{"compound": "natrotantite (Ta₄Na₂O₁₁)", "system": "temperature: 300 K", "method": "DFT-r2SCAN", "median mean free path (MFP) of heat-conducting phonons [nm]": 5.1, "median group velocity vg of the heat carriers [km s⁻¹]": 2.6, "median relaxation time of heat-carrying phonons [ps]": 2.2}
{"compound": "CuMnLa₂As₂O₂", "space_group": "P4̄m2, #115", "system": "temperature: 600 K", "method": "DFT-r2SCAN", "median mean free path (MFP) of heat-conducting phonons [nm]": 10, "median group velocity vg of the heat carriers [km s⁻¹]": 2.3, "median relaxation time of heat-carrying phonons [ps]": 5.0}
{"compound": "Sc₂CoO₄", "space_group": "Fd3̄m, #227", "system": "temperature: 600 K", "method": "r2SCAN+U", "median mean free path (MFP) of heat-conducting phonons [nm]": 46, "median group velocity vg of the heat carriers [km s⁻¹]": 3.9, "median relaxation time of heat-carrying phonons [ps]": 11}
{"compound": "Zr3O3N2", "space_group": "Cm", "system": "at 600 K", "method": "DFT-r2SCAN", "median mean free path (MFP) of heat-conducting phonons [nm]": 33, "median group velocity vg of the heat carriers [km s⁻¹]": 3.5, "median relaxation time of heat-carrying phonons [ps]": 7.9}
{"compound": "SrZnNi(PO4)2", "space_group": "P-1", "system": "at 600 K", "method": "r2SCAN+U", "median mean free path (MFP) of heat-conducting phonons [nm]": 14, "median group velocity vg of the heat carriers [km s⁻¹]": 3.0, "median relaxation time of heat-carrying phonons [ps]": 4.0}
{"compound": "Ga₂BaSe₄", "space_group": "I422, #97", "system": "temperature: 600 K", "method": "r2SCAN+rVV10", "median mean free path (MFP) of heat-conducting phonons [nm]": 9.4, "median group velocity vg of the heat carriers [km s⁻¹]": 1.8, "median relaxation time of heat-carrying phonons [ps]": 5.6}
{"compound": "In₃LaS₆", "space_group": "P2₁/m, #11", "system": "temperature: 300 K", "method": "DFT-r2SCAN", "median mean free path (MFP) of heat-conducting phonons [nm]": 17, "median group velocity vg of the heat carriers [km s⁻¹]": 2.1, "median relaxation time of heat-carrying phonons [ps]": 7.9}
{"compound": "CaZrAs₂O₈", "space_group": "I4̄m2, #119", "system": "temperature: 300 K", "method": "DFT-r2SCAN", "median mean free path (MFP) of heat-conducting phonons [nm]": 31, "median group velocity vg of the heat carriers [km s⁻¹]": 3.7, "median relaxation time of heat-carrying phonons [ps]": 7.5}
{"compound": "NpMgCa₂N₄", "space_group": "I4/mmm, #139", "system": "temperature: 300 K", "method": "DFT-r2SCAN", "median mean free path (MFP) of heat-conducting phonons [nm]": 65, "median group velocity vg of the heat carriers [km s⁻¹]": 3.7, "median relaxation time of heat-carrying phonons [ps]": 18}
{"compound": "Sr₃TeO₆ (strontium orthotellurate)", "space_group": "P2₁/c, #14", "system": "temperature: 600 K", "method": "DFT-r2SCAN", "median mean free path (MFP) of heat-conducting phonons [nm]": 8.5, "median group velocity vg of the heat carriers [km s⁻¹]": 2.9, "median relaxation time of heat-carrying phonons [ps]": 2.7}
{"compound": "InSb (indium antimonide)", "system": "temperature: 600 K", "method": "r2SCAN+rVV10", "median mean free path (MFP) of heat-conducting phonons [nm]": 130, "median group velocity vg of the heat carriers [km s⁻¹]": 2.0, "median relaxation time of heat-carrying phonons [ps]": 54}
{"compound": "CoRh₂O₄ (cobalt rhodite)", "space_group": "Fd3̄m, #227", "system": "temperature: 600 K", "method": "r2SCAN+U", "median mean free path (MFP) of heat-conducting phonons [nm]": 75, "median group velocity vg of the heat carriers [km s⁻¹]": 3.2, "median relaxation time of heat-carrying phonons [ps]": 18}
{"compound": "SrTa₂O₆ (strontium metatantalate)", "space_group": "P4/mmm, #123", "system": "temperature: 300 K", "method": "DFT-r2SCAN", "median mean free path (MFP) of heat-conducting phonons [nm]": 9.4, "median group velocity vg of the heat carriers [km s⁻¹]": 3.5, "median relaxation time of heat-carrying phonons [ps]": 2.7}
{"compound": "Cr₂Ag₂SbS₆", "space_group": "C2/m, #12", "system": "temperature: 600 K", "method": "DFT-r2SCAN", "median mean free path (MFP) of heat-conducting phonons [nm]": 11, "median group velocity vg of the heat carriers [km s⁻¹]": 2.7, "median relaxation time of heat-carrying phonons [ps]": 4.3}
{"compound": "Th₂FeSe₅", "space_group": "C2/c, #15", "system": "temperature: 300 K", "method": "DFT-r2SCAN", "median mean free path (MFP) of heat-conducting phonons [nm]": 19, "median group velocity vg of the heat carriers [km s⁻¹]": 1.9, "median relaxation time of heat-carrying phonons [ps]": 8.6}
{"compound": "scheelite-type BaWO4", "space_group": "I41/a", "system": "at 600 K", "method": "DFT-r2SCAN", "median mean free path (MFP) of heat-conducting phonons [nm]": 9.6, "median group velocity vg of the heat carriers [km s⁻¹]": 1.9, "median relaxation time of heat-carrying phonons [ps]": 4.1}
{"compound": "MgS (magnesium sulfide)", "space_group": "P6₃mc, #186", "system": "temperature: 600 K", "method": "DFT-r2SCAN", "median mean free path (MFP) of heat-conducting phonons [nm]": 25, "median group velocity vg of the heat carriers [km s⁻¹]": 3.2, "median relaxation time of heat-carrying phonons [ps]": 6.9}
{"compound": "PtSe", "space_group": "P4₂/mmc, #131", "system": "temperature: 300 K", "method": "DFT-r2SCAN", "median mean free path (MFP) of heat-conducting phonons [nm]": 180, "median group velocity vg of the heat carriers [km s⁻¹]": 2.3, "median relaxation time of heat-carrying phonons [ps]": 70}
{"compound": "chalcopyrite silver gallium telluride", "system": "temperature: 300 K", "method": "r2SCAN+rVV10", "median mean free path (MFP) of heat-conducting phonons [nm]": 43, "median group velocity vg of the heat carriers [km s⁻¹]": 1.5, "median relaxation time of heat-carrying phonons [ps]": 23}
{"compound": "RuAlBa₂O₆", "space_group": "Fm3̄m, #225", "system": "temperature: 300 K", "method": "DFT-r2SCAN", "median mean free path (MFP) of heat-conducting phonons [nm]": 53, "median group velocity vg of the heat carriers [km s⁻¹]": 3.6, "median relaxation time of heat-carrying phonons [ps]": 9.7}
{"compound": "GeSi₇O₁₆", "space_group": "P3₁21, #152", "system": "temperature: 600 K", "method": "DFT-r2SCAN", "median mean free path (MFP) of heat-conducting phonons [nm]": 11, "median group velocity vg of the heat carriers [km s⁻¹]": 3.1, "median relaxation time of heat-carrying phonons [ps]": 2.8}
{"compound": "GaPdLiF₆", "space_group": "P3̄1c, #163", "system": "temperature: 300 K", "method": "DFT-r2SCAN", "median mean free path (MFP) of heat-conducting phonons [nm]": 37, "median group velocity vg of the heat carriers [km s⁻¹]": 2.8, "median relaxation time of heat-carrying phonons [ps]": 11}
{"compound": "MoO₂ (molybdenum dioxide)", "space_group": "Fm3̄m, #225", "system": "temperature: 300 K", "method": "r2SCAN+U", "median mean free path (MFP) of heat-conducting phonons [nm]": 69, "median group velocity vg of the heat carriers [km s⁻¹]": 5.1, "median relaxation time of heat-carrying phonons [ps]": 13}
{"compound": "Ga₂NiGeO₆", "space_group": "C2/c, #15", "system": "temperature: 300 K", "method": "r2SCAN+U", "median mean free path (MFP) of heat-conducting phonons [nm]": 160, "median group velocity vg of the heat carriers [km s⁻¹]": 3.8, "median relaxation time of heat-carrying phonons [ps]": 33}